RuCuAl (I4mm) | r²SCAN | volume of the unit cell: 77.62 Å³ | number of formula units Z: 2
zinc-blende MgTe | HSEsol | unit cell volume (8 atoms): 265.3 Å³ | volume per atom: 33.16 Å³
MgMnTe2 (Pmn21) | PET-OMat-S+D3(BJ) (machine-learned potential) (remark: not the ground state) | unit cell volume: 254.4 Å³ | number of formula units Z: 2 | volume per atom: 31.81 Å³
Cs2Ge2Cl3Br3 (P-4m2) | PET-OMat-S (machine-learned potential) | volume of the unit cell: 331.0 Å³ | number of formula units Z: 1 | volume per atom: 33.10 Å³
Nb2MoAu (P4/mmm) | PBEsol | volume of the conventional unit cell: 67.37 Å³ | number of formula units Z: 1
Li2B2S5 (Cmcm) | r2SCAN+rVV10 | unit-cell volume: 690.8 Å³ | number of atoms in the cell: 36
ordered Cd0.6Zn0.4Se0.4Te0.6 (Imm2) | SevenNet-0 (machine-learned potential) | volume of the unit cell (20 atoms): 616.2 Å³
TaCr2 (P63/mmc) | PET-OMat-S (machine-learned potential) | cell volume (12 atoms): 166.6 Å³ | volume per atom: 13.88 Å³
Rb3NaRu2O8 (P-3m1) | r²SCAN | unit cell volume: 251.2 Å³ | number of formula units Z: 1 | volume per atom: 17.94 Å³
Nb4Re (I4/m) | r²SCAN | conventional cell volume: 171.9 Å³ | number of atoms in the cell: 10
PbReO3F3 (R3) | r2SCAN+rVV10 | conventional cell volume (hexagonal axes): 318.7 Å³ | number of formula units Z: 3
Ni2Cu5 (C2/m) | PW91 | unit cell volume: 161.1 Å³ | number of atoms in the cell: 14
KTaI3Cl3 (R3m) | r2SCAN+rVV10 | volume of the unit cell (hexagonal axes, Z = 3): 933.8 Å³ | volume per atom: 38.91 Å³
Cu2S (Fm-3m) | PBEsol+D3(BJ) | unit cell volume: 158.7 Å³ | number of formula units Z: 4
C7H7CoNO6 (C2/c) | r2SCAN+rVV10 | unit cell volume: 811.4 Å³ | number of formula units Z: 4
MnAl (Pnma) | r²SCAN | cell volume (Z = 4): 111.7 Å³
ordered Hf0.5Zr0.5O2 (Pmmn) | PET-MAD-S 1.6 (machine-learned potential) | cell volume V: 134.5 Å³ | number of atoms in the cell: 12 | volume per atom: 11.21 Å³
S (Cmme) | rVV10 (remark: doubtful: it relaxed to a cell whose proportions differ from the given one's by over 8%) | volume of the conventional unit cell: 195.8 Å³ | number of atoms in the cell: 8
Hf3SSe5 (R3) | optB88-vdW | cell volume (hexagonal axes, 27 atoms): 679.7 Å³
InGaAsSb (P4/mmm) | optB88-vdW | unit cell volume: 100.2 Å³ | number of formula units Z: 1
TmFe4As2 (P42/mnm) | PBE | unit cell volume: 198.1 Å³ | number of formula units Z: 2 | volume per atom: 14.15 Å³
gamma-MoC (P-6m2) | PBEsol | volume of the unit cell: 20.31 Å³ | number of formula units Z: 1
rorisite (CaFCl) (P4/nmm) | r²SCAN | conventional cell volume: 103.0 Å³ | number of formula units Z: 2
AlB7N8 (Imm2) | GFN1-xTB (tight binding) (remark: doubtful: it relaxed to a cell whose proportions differ from the given one's by over 8%) | volume of the unit cell (Z = 2): 345.5 Å³ | volume per atom: 10.80 Å³